Computed values

We ran r2SCAN meta-GGA on HfGeO₄ (hafnium germanate) [I4₁/amd] and found that its orientation-averaged linear thermal expansion coefficient αL(300 K) is 2.602 ppm/K, its mean Gruneisen parameter ⟨γ⟩ (300 K) is 0.667, its isobaric heat capacity at 300 K is 108.96 J/(mol K) and its entropy S at T = 298.15 K is 107.28 J/(mol K).
We ran r2SCAN meta-GGA on ZnRhMgSr [R3m] and found that its hull distance is 83 meV/atom, its cohesion energy is 2.92 eV/atom, its N(EF) is 0.42 per eV per atom, its γ_band is 3.92 mJ/(mol K²) and its crystal density is 4.85 g/cm^3.
When Th₂LiSi₂ [P4/mbm] is calculated with r2SCAN meta-GGA, the hull distance is 0.0 meV/atom, the cohesion energy is 5.19 eV/atom, the N(EF) is 0.21 per eV per atom, the γ_band is 2.45 mJ/(mol K²), the crystal density is 7.47 g/cm^3 and the formation energy with SOC is -0.641 eV/atom.
When ScFeC2 [Amm2] is calculated with PBEsol+DMFT, the electronic specific heat coefficient is 13.548 mJ/(mol K²).
We ran r2SCAN meta-GGA on YCo2Al5 [Immm] and found that its hull distance is 96 meV/atom, its cohesion energy is 4.38 eV/atom, its N(EF) is 0.54 per eV per atom, its γ_band is 10.16 mJ/(mol K²) and its crystal density is 4.41 g/cm^3.
When GaAlO2 [R-3m] is calculated with r2SCAN meta-GGA, the vibrational entropy S_vib at T = 50 K is 3.6 J/(mol K), the vibrational entropy S_vib at T = 100 K is 14.8 J/(mol K), the vibrational entropy S_vib at T = 200 K is 40.8 J/(mol K), the vibrational entropy S_vib at T = 298 K is 66.0 J/(mol K), the vibrational entropy S_vib at T = 600 K is 123.6 J/(mol K) and the vibrational entropy S_vib at T = 1000 K is 171.6 J/(mol K).
We ran r2SCAN meta-GGA on ordered Mg₀.₄Cd₀.₆Se [I4̄m2] and found that its wavenumber of the lowest-lying optical phonon at the Brillouin zone centre (negative if imaginary) is 36.66 1/cm, its mean Gruneisen parameter ⟨γ⟩ (300 K) is 0.444, its isobaric heat capacity at 300 K is 47.32 J/(mol K) and its entropy S at T = 298.15 K is 78.60 J/(mol K).
We ran r2SCAN meta-GGA on BiAu₃Mg₄ [R3̄m] and found that its hull distance is 69 meV/atom, its cohesion energy is 2.88 eV/atom, its N(EF) is 0.26 per eV per atom, its γ_band is 4.96 mJ/(mol K²), its crystal density is 9.26 g/cm^3 and its formation energy with SOC is -0.452 eV/atom.
We ran PBEsol+DMFT on the (100) CoTa₄Si surface [I422] (9.2 Å film) and found that its electronic specific heat coefficient is 10.716 mJ/(mol K²).
We ran r2SCAN meta-GGA on AlMn₂Zr₃ [P4/mmm] and found that its hull distance is 112 meV/atom, its cohesion energy is 4.70 eV/atom, its N(EF) is 0.67 per eV per atom, its γ_band is 9.42 mJ/(mol K²) and its crystal density is 5.97 g/cm^3.
When Pt₂Mg₄CaSr [Amm2] is calculated with r2SCAN meta-GGA, the hull distance is 10 meV/atom, the cohesion energy is 3.41 eV/atom, the N(EF) is 0.56 per eV per atom, the γ_band is 10.56 mJ/(mol K²), the crystal density is 5.37 g/cm^3 and the formation energy with SOC is -0.632 eV/atom.
When CaCl2 (Pnnm) is measured, the heat capacity is 72.63 J/(mol K) (298 K) and the standard entropy is 104.6 J/(mol K). We ran GGA-PBEsol on α-PbO2-type calcium dichloride (CaCl2) and found that its wavenumber of the lowest-lying optical phonon at the Brillouin zone centre (negative if imaginary) is 42.92 1/cm, its mean Gruneisen parameter ⟨γ⟩ (300 K) is 0.830, its isobaric heat capacity at 300 K is 71.58 J/(mol K) and its entropy S at T = 298.15 K is 110.13 J/(mol K).
We ran r2SCAN meta-GGA on NbFe2Pt8 [C2/m] and found that its hull distance is 37 meV/atom, its cohesion energy is 5.98 eV/atom, its N(EF) is 0.66 per eV per atom, its γ_band is 17.2 mJ/(mol K²), its crystal density is 17.72 g/cm^3 and its formation energy with SOC is -0.401 eV/atom.
We ran r2SCAN+rVV10 on non-crystalline Ge–Sb–Se (31 at.% Ge, 16 at.% Sb and 53 at.% Se) (remark: a learned potential made the glass) and found that its vibrational entropy at 300 K is 5.03 k_B per atom and its energy of zero-point motion is 24.8 meV/atom.
We ran r2SCAN meta-GGA on Mg3NiPd12 [P4/mmm] and found that its hull distance is 27 meV/atom, its cohesion energy is 4.02 eV/atom, its N(EF) is 0.99 per eV per atom, its γ_band is 37.4 mJ/(mol K²) and its crystal density is 9.82 g/cm^3.
We ran r2SCAN meta-GGA on Au₅PdCa₈ [I4̄] and found that its hull distance is 41 meV/atom, its cohesion energy is 3.42 eV/atom, its N(EF) is 0.58 per eV per atom, its γ_band is 19.0 mJ/(mol K²), its crystal density is 6.39 g/cm^3 and its formation energy with SOC is -0.725 eV/atom.
We ran r2SCAN+U on VMnMg₁₄O₁₆ [P4/mmm] and found that its vibrational entropy S_vib at T = 50 K is 6 J/(mol K), its vibrational entropy S_vib at T = 100 K is 51 J/(mol K), its vibrational entropy S_vib at T = 200 K is 246 J/(mol K), its vibrational entropy S_vib at T = 298 K is 458 J/(mol K), its vibrational entropy S_vib at T = 600 K is 931 J/(mol K) and its vibrational entropy S_vib at T = 1000 K is 1322 J/(mol K).
We ran r2SCAN+U on VMnLiF₆ [P321] and found that its heat capacity at constant volume (50 K) is 26.1 J/(mol K), its heat capacity at constant volume (100 K) is 82.8 J/(mol K), its heat capacity at constant volume (200 K) is 156.6 J/(mol K), its heat capacity at constant volume (298 K) is 188.1 J/(mol K), its heat capacity at constant volume (600 K) is 214.2 J/(mol K) and its heat capacity at constant volume (1000 K) is 220.5 J/(mol K).
We ran r2SCAN+U on orthorhombic NdCoO3 [Pnma] and found that its vibrational entropy S_vib at T = 50 K is 5.0 J/(mol K), its vibrational entropy S_vib at T = 100 K is 21.0 J/(mol K), its vibrational entropy S_vib at T = 200 K is 59.0 J/(mol K), its vibrational entropy S_vib at T = 298 K is 93.0 J/(mol K), its vibrational entropy S_vib at T = 600 K is 168.0 J/(mol K) and its vibrational entropy S_vib at T = 1000 K is 229.0 J/(mol K).
We ran r2SCAN meta-GGA on PtNiW [Imm2] and found that its hull distance is 8 meV/atom, its cohesion energy is 6.31 eV/atom, its N(EF) is 0.54 per eV per atom, its γ_band is 3.81 mJ/(mol K²), its crystal density is 17.63 g/cm^3 and its formation energy with SOC is -0.198 eV/atom.
We ran r2SCAN meta-GGA on Ru₃Ni₃Ta₂ [Pmmm] and found that its hull distance is 10 meV/atom, its cohesion energy is 6.39 eV/atom, its N(EF) is 0.68 per eV per atom, its γ_band is 12.80 mJ/(mol K²), its crystal density is 13.13 g/cm^3 and its formation energy with SOC is -0.301 eV/atom.
When AlGa₂Ta₅ [I4/mcm] is calculated with r2SCAN meta-GGA, the hull distance is 32 meV/atom, the cohesion energy is 6.44 eV/atom, the N(EF) is 0.50 per eV per atom, the γ_band is 9.52 mJ/(mol K²), the crystal density is 13.33 g/cm^3 and the formation energy with SOC is -0.319 eV/atom.
When Co₄IrHf [F4̄3m] is calculated with PBEsol+DMFT, the electronic specific heat coefficient is 99.00 mJ/(mol K²).
We ran r2SCAN meta-GGA on Cu₃Sn in which bismuth replaces 1 of 10 tin atoms and found that its volume change on formation from the elements is -9.56 %, its formation energy relative to the pure elements is 0.0221 eV/atom and its energy above the convex hull of competing phases is 0.0454 eV/atom.